PON in P-6; r2SCAN; magnetic moment per formula unit 0.00 μB
MnNi6Mg in P-6m2; r²SCAN-L (remark: another spin order may be lower); magnetic moment per formula unit 6.34 μB
MgCo2O3 in P3m1; AM05+U (remark: another spin order may be lower); magnetic moment per formula unit 6.0 μB
Pt3Ga4Ge3 in Im-3m; r2SCAN; magnetic moment per formula unit 0.00 μB
Hf3Ga3C in Fd-3m; r2SCAN; magnetic moment per formula unit 0.00 μB
Ti8CoCu3 in P4/mmm; r2SCAN; magnetic moment per formula unit 0.00 μB
L12 Fe3Ge; vdW-DF-cx; magnetic moment per formula unit 6.25 μB
Na2Rh in Fm-3m; HSE06 (remark: doubtful: the run may have ended in a false, metastable or unconverged electronic or spin state; another spin order may be lower); magnetic moment per formula unit 1.18 μB